According to r2SCAN, the tetragonal diiron boride(211) surface (I4/mcm) has a F adsorption energy (r2SCAN) of -1.001 eV.

According to r2SCAN, the trigonal Ir2CaBa3O9(10-10) surface (P-3m1) (terminated by a half layer of O, with O beneath) has a workfunction of 4.62 eV.

According to r²SCAN with HSE06 band edges, Cl on O's site in KZn2(BO3)Cl2 (R32) has a transition level ε(+/-) measured from the VBM of 3.81 eV and a transition level ε(+/-) measured down from the CBM of 1.77 eV.

At the r²SCAN+D4 level, LaBr2 (P-3m1) shows a calculated band-gap energy of 0.00 eV.

According to r²SCAN+U, LiV(PO4)F (P-1) has a Curie point temperature of 3.7 K, a mean-field ordering temperature of 6.1 K, a Weiss constant θ of 6.1 K, a width of the magnon spectrum of 3.2 meV, a magnon stiffness constant D of 5.0 meV Å² and a magnetic exchange stiffness (Aex) of 0.05 pJ/m.

According to PET-OMat-S (machine-learned potential), cubic Cu3AsSe4 (P-43m) (pressurized to 0.5 GPa) (remark: without LO-TO splitting) has a highest phonon wavenumber at q = 0 (without LO–TO splitting) of 204 cm-1.

According to r2SCAN, VRuAs (F-43m) (remark: signs depend on the cell's orientation) has an electro-optical coefficient r41 of -1.10 pm/V.

According to r2SCAN, the orthorhombic Co7Nb2(111) surface (Fmmm) (terminated by a half layer of Co, with Nb beneath) has a sphere-integrated magnetic moment of the topmost cobalt atoms of 1.99 μ_B.

At the r²SCAN+rVV10 level, Fd-3m PrPt2 (100)/P4/nmm Ba2OTe (001) shows a minimum atom–atom distance between film and substrate of 3.01 Å and an interface dipole potential step ΔV of 0.76 eV.

At the r2SCAN level, rhombohedral Ir2Cs3O6 (R-3) shows an electron DOS effective mass of 13 mₑ, a Nc at 300 K of 1.2e+21 cm⁻³, a splitting between the lowest CB and the next like-spin CB of 0.00 eV, an energy offset to the CBM of the other spin channel of 0.01 eV, a hole mass of 1.8 mₑ and a density-of-states mass md* for holes of 9.8 mₑ.

According to r²SCAN shifted to the HSE06 gap, monoclinic Ti3Cu2O8 (C2/m) has a 589 nm refractive index for polarization 25° off the c-axis of 2.23, a refractive index for 589 nm light polarised at an angle of 35° to the a-axis of 2.28 and a nb(589 nm) of 2.40.

According to r2SCAN, hexagonal Sn4Ga2Mn6Y (P6/mmm) has a ρλ figure of merit along the worst transport axis of 29.7 ×10⁻¹⁶ Ω m² and a transport spin polarization of 45 %.

At the HSE06 level, hexagonal Zn6Ba5 (P-6m2) shows a C33 of 38.33 GPa, a C44 of 11.39 GPa, a Hill-averaged Poisson ratio of 0.297, an aggregate compressional wave velocity VP of 2.625 km/s, a transverse acoustic velocity vT in polycrystalline form of 1.411 km/s and a Debye temperature (elastic) of 147.3 K.

At the HSE06 level, H in an interstitial position next to interstitial O (H_i–O_i) in A-type lanthana (remark: the host may rearrange around H_i–O_i(-3); H_i–O_i(-3) may not be converged) shows a transition level ε(-/3-) measured from the VBM of 3.68 eV and a transition level ε(-/3-) measured down from the CBM of 1.63 eV.

According to r²SCAN+DMFT at 600 K with a fixed double counting, paramagnetic, tetragonal Co2BaGe2 (I4/mmm) (double counting: fixed, bands: r2scan, kelvin: 600) has a paramagnetic DMFT band gap of 0.0 eV, a mass renormalisation factor within DMFT of 1.23, a γ_DMFT per f.u. of 4.5 mJ/(mol K²), a largest long-lived local moment along one axis in paramagnetic DMFT of 0.08 μ_B and a largest instantaneous local magnetic moment along one axis from DMFT of 1.39 μ_B.

At the r2SCAN level, hexagonal MgSc4C2S (P-6m2) shows an electric field gradient Vzz at Mg of -1.37 ×10²¹ V/m², a Mg quadrupolar asymmetry parameter ηQ of 0.00, a magnitude of CQ(Mg) of 6.58 MHz, a frequency of the uppermost Mg NQR line of 1.97 MHz, an electric field gradient Vzz at C of 0.50 ×10²¹ V/m² and a C quadrupolar asymmetry parameter ηQ of 0.00.

According to r2SCAN, WCr3B2 (Fmm2) has a DOS at the Fermi level (SOC included) of 0.73 per eV per atom and a cohesive energy Ec including the spin-orbit interaction of 5.26 eV atom⁻¹.

At the rVV10 level, hexagonal LaHI2 (P6_3/mmc) shows a directionally averaged hole effective mass (harmonic mean) of 5.923 mₑ, a Voigt–Reuss–Hill shear modulus of 15.75 GPa, a VRH-averaged elastic modulus E of 39.43 GPa, a C11 of 68.68 GPa and a C12 of 18.47 GPa.

According to r2SCAN, tetragonal AlFe5Mo2B2 (P4/mbm) has a partial DOS of Mo 4d states at EF per eV and Mo atom of 0.62, a partial DOS of Fe 3d states at EF per eV and Fe atom of 0.48, a partial DOS of Al 3p states at EF per eV and Al atom of 0.047 and a partial DOS of B 2p states at EF per eV and B atom of 0.045.

At the r2SCAN level, trigonal AgTlTeF6 (P3) shows a CBM effective mass of 1.10 mₑ.

At the HSE06 with spin–orbit coupling level, monoclinic BiSb3S6 (P2_1/m) shows an intrinsic thermopower at 600 K with a scattering rate proportional to the density of states of -973 μV/K and an intrinsic thermopower at 900 K with a scattering rate proportional to the density of states of -618 μV/K.

At the r²SCAN with HSE06 band edges level, H in an interstitial position (H_i) in cubic magnesium silicide (Fm-3m) (growth conditions most conducive to defect formation) (remark: further charges may be stable) shows a formation energy (charge +1, Fermi level at VBM) of 1.15 eV and a formation energy (charge -1, Fermi level at VBM) of 2.19 eV.

According to r2SCAN, cubic AlRhNiZr (F-43m) has a colour parameter L* of 70, an a* coordinate in CIELAB color space of 3, a b* of -4 and a CIELAB chroma C* of 5.

At the LDA level, rhombohedral BiSrBaI (R3m) shows a CBM effective mass of 0.33 mₑ.